First-principles data

rev-vdW-DF2 predicts that AlB3N2As2 (Pmm2) has a volume of the unit cell of 109.1 Å³, a number of atoms in the cell of 8 and a volume per atom of 13.64 Å³.

PBEsol predicts that ordered Ga0.5Al0.5P (R3m) has a unit-cell volume (hexagonal axes) of 243.6 Å³ and a number of atoms in the cell of 12.

SevenNet-0 (machine-learned potential) predicts that Mg2RuInGa2 (C2/m) has a unit cell volume (Z = 2) of 225.5 Å³ and a volume per atom of 18.79 Å³.

PET-OMat-S (machine-learned potential) predicts that MnSi2 (P6422) has a cell volume (Z = 3) of 105.3 Å³ and a volume per atom of 11.70 Å³.

PBE+U predicts that FeMoO4F (C2/c) has a unit cell volume of 440.2 Å³ and a number of atoms in the cell of 28.

r2SCAN predicts that La2O2Se (I4/mmm) has a cell volume V (Z = 2) of 206.9 Å³ and a volume per atom of 20.69 Å³.

MACE-MPA-0 (machine-learned potential) predicts that InAl3C3 (P-6m2) has a unit-cell volume of 95.60 Å³ and a number of atoms in the cell of 7.

SevenNet-0 (machine-learned potential) gives Cu3Zr2Zn (P-3m1) a volume of the conventional unit cell of 95.79 Å³, a number of formula units Z of 1 and a volume per atom of 15.96 Å³.

rev-vdW-DF2 gives 1T-SnSe2 a unit cell volume (3 atoms) of 78.85 Å³.

r2SCAN gives MgPd2Ga (Fm-3m) a unit cell volume of 238.0 Å³, a number of atoms in the cell of 16 and a volume per atom of 14.87 Å³.

PBEsol gives Ge2OF5 (C2/m) a unit cell volume of 367.3 Å³, a number of formula units Z of 4 and a volume per atom of 11.48 Å³.

PBEsol gives TiCrCSi (R3m) a cell volume (hexagonal axes) of 139.0 Å³, a number of formula units Z of 3 and a volume per atom of 11.58 Å³.

AM05 predicts that L12 Ni3Mn (Pm-3m) has a unit cell volume of 42.48 Å³ and a number of atoms in the cell of 4.

optB88-vdW predicts that BaBe2P2 (I4/mmm) has a conventional cell volume of 180.4 Å³, a number of atoms in the cell of 10 and a volume per atom of 18.04 Å³.

r2SCAN+rVV10 gives La2InBi4 (P-4m2) a volume of the conventional unit cell of 228.9 Å³ and a number of formula units Z of 1.

LAK predicts that Mg2RhAl3 (R-3m) has a unit cell volume (hexagonal axes, 18 atoms) of 302.2 Å³.